monoclinic As2RbSi2 in C2/m by r2SCAN meta-GGA -> total magnetic moment per atom 0.00 Bohr magnetons per atom
monoclinic Cs3Fe5O12 (cesium iron oxide) in Pm by r2SCAN+U -> largest atom-resolved magnetic moment 3.98 Bohr magnetons, volume magnetization μ0M 0.00 T, lowest energy among non-FM spin configurations, referenced to FM -21 meV per magnetic atom
tetragonal Cs2TlH2 (cesium thallium hydride) in P4/nmm by r2SCAN meta-GGA -> total magnetic moment per atom 0.00 Bohr magnetons per atom
monoclinic NaTlFe2O6 (sodium thallium iron oxide) in P2_1 by r2SCAN+U -> mass per unit volume 6.82 g/cm3
tetragonal SrRh2P2 (strontium rhodium phosphide) in I4/mmm by r2SCAN meta-GGA -> cell volume per atom 18.4 Å3/atom
cubic HfTi3C4 (hafnium titanium carbide) in Pm-3m by DFT (PBEsol) -> cell volume per atom 10.6 Å3/atom
Na2Li2MgP2 in R-3m by r2SCAN+rVV10 -> cell volume per atom 17.6 Å3/atom
rhombohedral YMg2B6 (yttrium magnesium boride) in R-3m by DFT-LDA (remark: doubtful: it includes the strain energy of another functional's geometry) -> enthalpy of mixing ΔH_mix from the P6/mmm end members YB2 and MgB2 26.53 meV atom⁻¹
rhombohedral CaAgBr3 (calcium silver bromide) in R3c by r2SCAN+rVV10 -> total magnetic moment per atom 0.00 Bohr magnetons per atom
cubic Y-Al compound YAl2 in Fd-3m by DFT (PBEsol) -> electron-phonon coupling constant λ 0.404, electron mean free path at room temperature 6.224 nm
monoclinic LiCa3NbN4 (lithium calcium niobium nitride) in C2/c by HSE06 hybrid DFT -> calculated Eg^dir 2.35 eV
hexagonal TaW2N3 (tantalum tungsten nitride) in P-62m by MACE-MPA-0 (machine-learned potential) -> lowest optical phonon frequency at Γ (imaginary shown as negative) 115.5 cm^-1